First-principles data

Task: estimate the PBEsol result for MnFe2Ni (P4/mmm).
Answer: net moment per formula unit 0.00 μB

Q: What does r²SCAN give for Sr2NpN3 (Cmc21, orthorhombic)?
A: The net moment per formula unit is 0.00 μB.

Task: estimate the r²SCAN result for Sc23Al40SbO96 (C222, orthorhombic).
Answer: net moment per formula unit 0.00 μB

Q: What does r²SCAN give for MgIn2Cl4 (Fd-3m, cubic)?
A: The net moment per formula unit is 0.00 μB.

Q: What does r²SCAN give for AgCu2PS4 (Pmn21, orthorhombic)?
A: The net moment per formula unit is 0.00 μB.

Task: estimate the r²SCAN result for CuAmSe2 (P3m1, trigonal).
Answer: net moment per formula unit 6.0 μB

Task: estimate the r²SCAN+rVV10 result for CsMgSb (P4/nmm).
Answer: net moment per formula unit 0.00 μB

Task: estimate the r²SCAN+rVV10 result for Na2(BF4)F (I41/amd).
Answer: net moment per formula unit 0.00 μB